Simulation summary

Formula  Symmetry  Theory  Remark  Result
TeF4  P212121  r2SCAN and r2SCAN+rVV10  signs depend on the cell's orientation  electrons' part of the Pockels coefficient (r63) 0.39 pm/V; electrons' part of the Pockels coefficient (r52) 0.42 pm/V; electrons' part of the Pockels coefficient (r41) 0.36 pm/V
Tl2HgSiSe4  I-42m, No. 121  r2SCAN and r2SCAN+rVV10  signs depend on the cell's orientation  electrons' part of the Pockels coefficient (r41) 0.69 pm/V; electrons' part of the Pockels coefficient (r63) 0.78 pm/V
Be(OH)2  P212121  r2SCAN  signs depend on the cell's orientation  electrons' part of the Pockels coefficient (r63) 0.28 pm/V; electrons' part of the Pockels coefficient (r41) 0.28 pm/V; electrons' part of the Pockels coefficient (r52) 0.28 pm/V
Cu2HgSiS4  Pmn2_1, No. 31  r2SCAN  signs depend on the cell's orientation  electrons' part of the Pockels coefficient (r33) 1.67 pm/V; electrons' part of the Pockels coefficient (r51) -1.28 pm/V; electrons' part of the Pockels coefficient (r13) -1.33 pm/V; electrons' part of the Pockels coefficient (r23) -0.06 pm/V; electrons' part of the Pockels coefficient (r42) -0.05 pm/V
InGeNbO6  P4_2nm, No. 102  r2SCAN  signs depend on the cell's orientation  electrons' part of the Pockels coefficient (r33) 1.27 pm/V; electrons' part of the Pockels coefficient (r51) -0.11 pm/V; electrons' part of the Pockels coefficient (r13) -0.12 pm/V
sodium nickel oxide (Na2NiO2)  Cmc2_1, No. 36  r2SCAN and r2SCAN+U  signs depend on the cell's orientation  electrons' part of the Pockels coefficient (r51) -0.61 pm/V; electrons' part of the Pockels coefficient (r13) -0.45 pm/V
SrZn(AsO4)(OH)  P2_12_12_1, No. 19  r2SCAN  signs depend on the cell's orientation  electrons' part of the Pockels coefficient (r41) 0.07 pm/V; electrons' part of the Pockels coefficient (r63) 0.07 pm/V; electrons' part of the Pockels coefficient (r52) 0.07 pm/V
wurtzite AlN  P63mc  r2SCAN  signs depend on the cell's orientation  electrons' part of the Pockels coefficient (r33) 0.78 pm/V; electrons' part of the Pockels coefficient (r13) 0.01 pm/V; electrons' part of the Pockels coefficient (r51) 0.01 pm/V